Computed values

When Co₄Fe₅ (space group I4/mmm, No. 139) is calculated with r2SCAN, the unit cell volume (Z = 2) is 206.3 Å³.

When SSeZn₂ (space group P-4m2, No. 115) is calculated with PBE, the unit cell volume is 87.38 Å³, the number of atoms in the cell is 4 and the volume per atom is 21.84 Å³.

When Ge₂Si₃Sn (space group P3m1, No. 156) is calculated with PET-OMAD-S (machine-learned potential), the unit cell volume is 138.6 Å³, the number of formula units Z is 1 and the volume per atom is 23.11 Å³.

When A15 Cr₃Ga (space group Pm-3n, No. 223) is calculated with LDA, the unit cell volume (Z = 2) is 90.56 Å³.

When Hf₂Ni₃Si₄ (space group P-3m1, No. 164) is calculated with N12, the unit-cell volume (Z = 1) is 133.6 Å³.

When Hg₂Mg₂Te₅Zn (space group R3m, No. 160) is calculated with HSE06, the unit cell volume (hexagonal axes) is 1003 Å³ and the number of formula units Z is 3.

When Al₂STe₂ (space group Cc, No. 9) is calculated with r2SCAN+rVV10, the volume of the unit cell is 576.6 Å³ and the number of formula units Z is 4.

We ran HSE06 on CdPd (space group Pm-3m, No. 221) and found that its cell volume V is 34.35 Å³ and its number of formula units Z is 1.

We ran PBEsol on SrRuO3 (space group I4/mcm) and found that its cell volume is 237.5 Å³ and its number of formula units Z is 4.

When Cs₂GdI₆K (space group Fm-3m, No. 225) is calculated with r2SCAN+rVV10, the conventional cell volume (40 atoms) is 1982 Å³ and the volume per atom is 49.55 Å³.

When Li₄NbO₁₂Ta₃ (space group R3, No. 146) is calculated with r2SCAN, the cell volume (hexagonal axes) is 631.2 Å³, the number of formula units Z is 3 and the volume per atom is 10.52 Å³.

We ran r2SCAN on Ba₂Pd₂Pt₂Sb₃ (space group I-4m2, No. 119) and found that its cell volume V (18 atoms) is 461.0 Å³.